Simulation summary

At the r2SCAN level, tetragonal Ga7Ir2Sc in I4/mmm, #139 shows a bare Drude plasma energy of 5.33 eV, a minimum unscreened plasma energy over polarizations of 4.78 eV, a position of the lowest plasmon resonance of 15.07 eV, a plasmonic quality factor −ε1/ε2 at 633 nm of 0.11, a solar absorptance αs (opaque) of 37 % and a luminous transmittance of a 10 nm thick film of 27 %.

According to HSE06, CaIrSn in P4/nmm (at 1.5 GPa) has a lowest zone-center optical phonon frequency (negative if imaginary) of 94.16 1/cm.